First-principles data

formula & space group & functional & result \\
\hline
Al2SiTe & I-42d & rSCAN & unit cell volume (16 atoms) 421.4 Å³ \\
Sr2IrCo & R3m & PBEsol & unit cell volume (hexagonal axes, 12 atoms) 353.9 Å³ \\
InGa3NAs3 & Cm & PET-OMAD-S (machine-learned potential) & cell volume (16 atoms) 331.5 Å³ \\
Mn2AlSi & P4/mmm & PET-OMat-S (machine-learned potential) & unit cell volume (4 atoms) 47.59 Å³ \\
RhIn2 & I4/mcm & HSE06 & unit cell volume 241.8 Å³; number of formula units Z 4 \\
ZrTi3CrN5 & I4mm & PBE & volume of the conventional unit cell (Z = 2) 201.6 Å³; volume per atom 10.08 Å³ \\
Tl3AlGa2Se5Te & Cm & PBE+D3(BJ) & unit cell volume 680.6 Å³; number of atoms in the cell 24 \\
Sn5Te4S & R3m & r2SCAN+rVV10 & volume of the unit cell (hexagonal axes) 903.0 Å³; number of formula units Z 3 \\
Mg2IrTcO6 & Pc & r2SCAN & unit cell volume 209.6 Å³; number of formula units Z 2 \\
HfMoB2 & Amm2 & OFR2 & unit-cell volume (Z = 2) 90.47 Å³; volume per atom 11.31 Å³ \\
Li2ZnB2O5 & Pna2_1 & HSE06 & cell volume 316.8 Å³; number of atoms in the cell 40 \\
Nb2VRu6Zn3 & Immm & r2SCAN & unit-cell volume (Z = 2) 338.1 Å³ \\
Hf4ZrS8Te2 & P3m1 & r2SCAN+rVV10 & volume of the unit cell 360.4 Å³; number of formula units Z 1; volume per atom 24.02 Å³ \\
CaAl2Ga2 & P-3m1 & AM05 & volume of the unit cell (Z = 1) 109.8 Å³ \\
KLa2F7 & Cmmm & PET-MAD-S 1.6 (machine-learned potential) & unit cell volume (Z = 2) 400.3 Å³; volume per atom 20.01 Å³ \\
Al2MoO6 & P-31m & PBEsol & unit cell volume (Z = 1) 83.79 Å³ \\